Computed values

Compound, Symmetry, Case, Method, Seebeck coefficient at 900 K and an electron concentration of 10¹⁹ cm⁻³ (scattering rate proportional to the DOS) [uV/K], Thermopower at 900 K for 10¹⁹ cm⁻³ hole doping with a scattering rate proportional to the density of states [uV/K]
Rb₂SrGe₄, R3m, "temperature: 900, doping: 19", scattering in proportion to the density of states in r²SCAN with spin-orbit coupling, -381, 565